compound	symmetry	case	experiment	functional	remark	result
In substituting for Si at the Y₃Si₅(0001)/Si(111) interface	-	0.65×10¹⁴ cm⁻²	-	r2SCAN	a nearly equal site gives another shift; the reference site may not be converged; an idealized interface; this method failed its lab check	interfacial segregation energy (Si bulk reference) -0.93 eV; energy of segregation to the interface from within Y₃Si₅ 0.05 eV
C₁₂H₁₅N₃O₄	P1	-	-	r2SCAN+rVV10	-	C 2p electron count per atom (filled states) 2.6; occupied C 2p band centre relative to the VBM -5.40 eV; H 1s electron count per atom (filled states) 0.6; occupied H 1s band centre relative to the VBM -5.86 eV; O 2p electron count per atom (filled states) 4.6; occupied O 2p band centre relative to the VBM -3.80 eV
Tl₂PuSnSe₄	P2/m	-	-	r2SCAN+rVV10	-	minimum Pu–Se interatomic distance 2.85 Å; minimum Sn–Se interatomic distance 2.93 Å; minimum Tl–Se interatomic distance 3.23 Å
ordered Hf₀.₅Ti₀.₅Te₂	P1̄	-	-	r2SCAN	-	density of electronic states g(E) within roughly 0.4 eV on either side of the Fermi level 0.382 states/eV per atom
BaAg4F12	Im-3m	-	-	r2SCAN	-	abs. cross section per particle volume (small sphere in water, 400–700 nm) 77 μm²/μm³; abs. cross section per particle volume (small sphere in water, 700–1350 nm) 14 μm²/μm³
Bi12SiO20	I23	Sn on Bi's site	-	r2SCAN with HSE06 band edges	-	E_ZPL (electron capture, initial charge 0) 1.89 eV; lattice relaxation energy for electron capture by the 0 charge state 1.17 eV; average phonon energy for electron capture in charge state 0 43 meV; Huang–Rhys factor S (lower bound, electron capture, q = 0) 27.3; classical barrier height E_b for radiationless electron capture at defect charge 0 0.11 eV; peak photon energy emitted if electron capture by the 0 charge state is radiative 0.72 eV
La4Zr3O12	P-1	-	-	r2SCAN	-	electron effective mass m* 1.80 mₑ
Ba₅CrN₅(110) surface	C2/m	N-terminated, with Ba and Ba beneath	-	r2SCAN+rVV10	-	surface energy 0.78 J/m^2
Al(100) (Fm3̄m)/ScNiBi(100) (F4̄3m)	-	-	-	r2SCAN+rVV10	-	shortest interfacial contact distance 2.39 Å; dipole potential step across the interface 0.576 eV
tetragonal Mg₂CoH₅	-	mobile electrons	-	r2SCAN + SOC	The undoped crystal's own electrons and holes change the coefficient by 10 μV/K or more up to 10¹⁹ per cm³ at 600 K and up to 10²⁰ at 900 K, and the second set's often at heavier doping and lower temperature too. Those values hang on the gap, and on giving electrons and holes the same relaxation time. r2SCAN usually makes a gap too narrow. HSE06 gives these bands a gap of 1.32 eV	Seebeck coefficient at 900 K and a carrier concentration of 1e+18 cm⁻³ -172 uV/K; Seebeck coefficient at 900 K and a carrier concentration of 1e+19 cm⁻³ -213 uV/K; Seebeck coefficient at 900 K and a carrier concentration of 1e+20 cm⁻³ -249 uV/K; Seebeck coefficient at 900 K and a carrier concentration of 1e+21 cm⁻³ -100 uV/K
(NH4)2Mg(SO4)2·6H2O	P21/c	-	density 1.72 g/cm³ (boussingaultite, given as specific gravity)	r2SCAN+rVV10	-	E_hull 0.0 meV/atom; cohesive energy 3.86 eV/atom; mass density 1.79 g cm⁻³
K₆BaO₄	P6₃mc	-	-	r2SCAN	-	E_hull 32 meV/atom; cohesive energy 3.11 eV/atom; mass density 3.00 g cm⁻³